DFT results

| Compound | Method | Remark | Phonon contribution to the thermal conductivity at 300 K [W/m-K] |
|---|---|---|---|
| amorphous Fe75B20Zr5 | r²SCAN | a learned potential made the glass; this method failed its lab check | 0.86 |
| non-crystalline Co75Ga12Zr7B6 | r²SCAN | a learned potential made the glass; this method failed its lab check | 0.85 |